DFT results

Within r2SCAN meta-GGA, Ti3Co2Pt in P4/mmm is found to have a bulk modulus B of 174 GPa.
Within SevenNet-l3i5 (machine-learned potential), cubic CrAu3 in Pm-3m is found to have a bulk modulus B of 126 GPa.